Computed values

DFT-PBEsol gives Cd2Fe3Si in No. 166 (under biaxial strain of +2.4% in the (0001) plane) a cell volume per atom of 14.2 Å³ per atom.

DFT-r2SCAN predicts that MgAl2SiN4 in No. 31 (element: N) has a mean N 1s core-level shift due to screening of 1.64 eV.

DFT-r2SCAN gives Fe3Ir2 in No. 12 (remark: metallic, and in good metals electrons carry most of the heat) a B/G of 2.11, a longitudinal sound velocity vL of 5.08 km/s, a transverse acoustic velocity of 2.74 km/s, a mean sound velocity vm of 3.06 km/s, a T_Debye of 387 K and a lower limit of lattice thermal conductivity of 1.1 W/m-K.

DFT-r2SCAN predicts that Au3Sn4As in No. 65 has an unscreened Drude plasma frequency ħω_p of 6.53 eV, a lowest principal unscreened plasma frequency of 6.20 eV, a first (lowest) plasmon energy of 11.30 eV, a Q_LSP (−ε′/ε″) at 633 nm of 1.4, an absorptance averaged over the solar spectrum in the opaque limit of 17 % and a daylight transmission at 10 nm thickness of 14 %.